Calculated properties

crystal; space group; functional; result
CaCd2Ag2; I4/mmm; PET-OMat-S (machine-learned potential); "volume of the conventional unit cell 240.8 Å³; number of formula units Z 2"
InAlSb2; Pmn21; LDA; "unit cell volume (8 atoms) 246.9 Å³; volume per atom 30.86 Å³"